Calculations on MgNi4Bi in F-43m, #216 with r²SCAN yield a DOS at E_F with SOC of 0.82 per eV per atom.
Calculations on WMo2Te6 in P-6m2, #187 with r2SCAN + spin-orbit coupling yield an E_g (r2SCAN+SOC) of 0.70 eV.
Calculations on K3BiSe3 in P213, #198 with r2SCAN+rVV10 yield a high-frequency edge of the phonon DOS of 202 cm-1, a frequency of the uppermost LO branch as q → 0 of 202 cm-1, a mean vibrational frequency of 107 cm-1, a Debye temperature from the mean phonon frequency of 206 K, a widest gap in the phonon density of states of 11 cm-1 and a vibrational energy at 0 K of 20.0 meV atom⁻¹.
With r2SCAN+rVV10, we obtain for amorphous Ta84Zr16 oxide (remark: a learned potential made the glass) a mean Z*_O of -2.50 e, a mean Z*_Ta of 6.11 e and a mean Z*_Zr of 5.55 e.
With r²SCAN, we obtain for K2CaSi2O5(CO3) in P6322 (at 300 K) an ω at 90% κ_ph accumulation of 482 cm-1.
Calculations on SbP5O15 in P21/m with r2SCAN+rVV10 yield a m_e* of 0.89 m_e.
Calculations on Fe2NiSn in P4/mmm, #123 with MACE-MPA-0 (machine-learned potential) yield a bulk elastic modulus of 145 GPa.
Calculations on a vacancy on the Al sublattice (V(Al)) in α-Al4SiC4 (on the 2b lattice site, (x, y, z) = (1/3, 2/3, 0.3)) with r2SCAN with HSE06 band edges (remark: further charges may be stable) yield a number of unpaired electrons in the -2 charge state of 1 and a number of unpaired electrons in the -3 charge state of 0.00.
With r²SCAN, we obtain for Ir2NbAl in P4/mmm a superconducting gap parameter Δ of 0.24 meV, a superconducting gap spread of 170 %, a London length λ_L of 36 nm, a coherence length of 440 nm, a Sommerfeld constant γ including the electron-phonon factor (1 + λ) of 6.1 mJ/(K² mol of formula units) and a N_↑(E_F) + N_↓(E_F) of 0.42 per eV per atom.
Calculations on Mg replacing Sc (Mg(Sc)) in CuScHfS4 in Imma, #74 with HSE yield a (0/-1) charge transition level above the VBM of 0.01 eV and a (0/-1) charge transition level below the CBM of 0.89 eV.
With GGA-PBEsol, we obtain for an isolated sheet of zinc chloride a lowest optical-branch frequency at the BZ center (negative for an imaginary mode) of 125.5 cm-1.
Calculations on Au(111) [Fm-3m] on a Nb2O5(100) [C2/c] substrate with r2SCAN+rVV10 yield a minimum distance across the interface d_min of 2.57 Å and an interfacial dipole of 0.424 eV.
With r2SCAN+rVV10, we obtain for Sr3Ag4Sb4 in Immm, #71 a plasma frequency ω_p of 2.16 eV, an rms electron group velocity at E_F of 5.50 ×10⁵ m/s, a ρλ of 61.7 ×10⁻¹⁶ Ω m², a lowest plasma frequency ω_p of 0.72 eV, a maximum plasma energy ħω_p of 2.75 eV and a ρλ product along the best axis of 40.5 ×10⁻¹⁶ Ω m².
With r²SCAN, we obtain for Tc2Os3C in P-6m2, #187 (wavelength: 633, thickness: 10) a minimum plasma frequency over polarization directions of 6.41 eV, a ratio of the two largest principal plasma energies (smaller/larger) of 0.89, a reflectance R at λ = 633 nm of 52 %, a localized surface plasmon resonance quality factor −ε_1/ε_2 at 633 nm of 0.00, a lightness index L* of 79 and a red–green coordinate a* of 1.
Calculations on a random solid solution of Nb3Te0.75Au0.25 in Pm-3n, #223 with r²SCAN yield an enthalpy of formation of -0.21 eV per atom.
Calculations on NdMnO3 in Pnma with r2SCAN+U yield a square root of the per-axis mean-square displacement (MSD) of Nd at 0 K of 0.032 Å, a square root of the per-axis mean-square displacement (MSD) of Mn at 0 K of 0.037 Å and a square root of the per-axis mean-square displacement (MSD) of O at 0 K of 0.056 Å.